{"formula": "TaNbN2", "sg": "Pmm2", "case": "+3% (001) biaxial strain", "xc": "DFT-PBEsol", "computed energy gap [eV]": 0.00}
{"formula": "CaAl2O4", "sg": "P21/m", "xc": "DD-r2SCANH", "computed energy gap [eV]": 8.68}
{"formula": "Mg3P2", "sg": "P-3m1", "xc": "DFT-HSE06", "computed energy gap [eV]": 1.86, "measured": "Mg3P2 (Ia-3): band gap 1.6 eV (approximate value)"}
{"formula": "rock-salt CaS", "sg": "Fm-3m", "xc": "HSE06@PBE", "computed energy gap [eV]": 3.50, "measured": "band gap 4.43 eV (NaCl type, single crystal, 2 K, indirect, X conduction band to Gamma valence band)"}
{"formula": "BiTeCl", "case": "2D slab", "xc": "SCAN", "computed energy gap [eV]": 2.00}
{"formula": "Mg2(PO4)Cl", "sg": "Pna21", "xc": "GW (G₀W₀@r2SCAN)", "computed energy gap [eV]": 8.80}
{"formula": "BiMgI2", "sg": "R-3m", "xc": "DFT-HSE06", "computed energy gap [eV]": 1.03}
{"formula": "tetragonal PbTiO3", "sg": "P4mm", "xc": "GW (G₀W₀@PBE)", "computed energy gap [eV]": 3.24}
{"formula": "Hg4CdS5", "sg": "C2", "xc": "DFT-r2SCAN", "computed energy gap [eV]": 1.75}
{"formula": "Lu7Ir2S2", "sg": "Imm2", "xc": "DFT-PBE", "computed energy gap [eV]": 0.00}
{"formula": "zircon (ZrSiO4)", "xc": "DFT-r2SCAN", "computed energy gap [eV]": 5.22, "measured": "band gap 6.5 eV (body-centred tetragonal, approximate)"}
{"formula": "SnSiO4", "sg": "Cmmm", "xc": "DFT-PBEsol", "computed energy gap [eV]": 2.11}
{"formula": "Tl2Cu2GeS4", "sg": "Pccm", "xc": "HSE06+D3", "computed energy gap [eV]": 1.09}
{"formula": "CuZn2ScSe4", "sg": "I-42m", "case": "-3% (001) biaxial strain", "xc": "optB86b-vdW", "computed energy gap [eV]": 1.22}
{"formula": "KTl4F5", "sg": "I4/m", "xc": "DFT-HSE06", "computed energy gap [eV]": 3.92}
{"formula": "MgCdS2", "sg": "P3m1", "case": "+1.5% uniaxial strain along [0001]", "xc": "PBE0@PBE", "computed energy gap [eV]": 3.64}
{"formula": "TbHgPb", "sg": "P-62m", "xc": "DFT-r2SCAN", "remark": "4f levels left out", "computed energy gap [eV]": 0.00}
{"formula": "TiVGa", "sg": "Cmcm", "xc": "DFT-PBE", "computed energy gap [eV]": 0.00}
{"formula": "GeSSe", "sg": "P3m1", "xc": "DFT-HSE06", "computed energy gap [eV]": 0.67}
{"formula": "Gd3(BO3)S3", "sg": "P-1", "xc": "DFT-PBE", "computed energy gap [eV]": 1.25}
{"formula": "Ba3TiWO8", "sg": "R3m", "xc": "DFT-HSE06", "computed energy gap [eV]": 4.90}
{"formula": "ZrSnTe", "sg": "P4/nmm", "xc": "HSEsol", "computed energy gap [eV]": 0.00}
{"formula": "LaCdAsI2", "sg": "R3m", "xc": "G0W0 with spin-orbit coupling", "computed energy gap [eV]": 1.80}
{"formula": "NaSrCl3", "sg": "R-3", "xc": "r2SCAN+rVV10", "computed energy gap [eV]": 5.93}